We ran DFT (PBEsol) on Ba2SrRuO6 (space group I4/m) (remark: not the ground state) and found that its unit-cell volume is 303.1 Å³ and its number of formula units Z is 2.
We ran DFT (PBEsol) on ordered Ba$_{0.5}$Ca$_{0.5}$O (space group P6$_{3}$/mmc) and found that its unit cell volume (8 atoms) is 132.0 Å³.